Ta₄Ba₅S₁₅ (space group C2/m, no. 12) | r2SCAN+rVV10 | unit-cell volume: 2331 Å³ | number of atoms in the cell: 96